Simulation summary

With r2SCAN+rVV10 shifted to the HSE06 gap, we obtain for Rb3K3MgBr8 [R-3m] a refractive index at 589 nm (across c) of 1.63 and a refractive index at 589 nm (along c) of 1.62. With r2SCAN+rVV10, we obtain for InVO4(011) covered by PrPt2(100) (remark: this method failed a lab check: work of separation) a work of separation of 2.14 J/m². Calculations on Cs2CoSiO4 [Cmc21] with r2SCAN+U yield a mean on site force constant (Cs) of 42 N/m, a mean on site force constant (Co) of 208 N/m, a mean on site force constant (Si) of 692 N/m and a mean on site force constant (O) of 249 N/m. Calculations on TiPtSi [Pnma] with r2SCAN + SOC (remark: The undoped crystal's own electrons and holes change the coefficient by 10 μV/K or more up to 10²¹ per cm³ at 300 K, up to 10²¹ at 600 K and up to 10²¹ at 900 K, and the second set's often at heavier doping and lower temperature too. Those values hang on the overlap, and on giving electrons and holes the same relaxation time. HSE06 gives these bands no gap) yield a undoped Seebeck coefficient (a, 300 K) of 64 μV/K, a undoped Seebeck coefficient (a, 600 K) of 49 μV/K, a undoped Seebeck coefficient (a, 900 K) of 28 μV/K, a undoped Seebeck coefficient (b, 300 K) of 11 μV/K, a undoped Seebeck coefficient (b, 600 K) of -2 μV/K and a undoped Seebeck coefficient (b, 900 K) of 1 μV/K. Calculations on Mg5ZrZn6 [Cmmm] with r²SCAN yield a unscreened plasma energy of free electrons of 4.56 eV, a least unscreened plasma energy over polarisations of 4.27 eV, a lowest plasmon of 12.70 eV, a plasmonic quality −ε1/ε2 at 633 nm of 0.50, a sunlight absorbed by an opaque piece of 30 % and a daylight through a 10 nm film of 17 %. With r2SCAN+rVV10, we obtain for Sc4C3 [I-43d] a density of 3.87 g/cm³, an energy above competing phases of -57 meV/atom and a cohesive energy of 6.38 eV/atom. With r²SCAN, we obtain for amorphous Si56Al36Ba8 oxynitride with 7% N (remark: a learned potential made the glass) a static dielectric constant of 6.107. Calculations on double perovskite Ba2ScTaO6 with r²SCAN yield a bulk modulus of 163 GPa.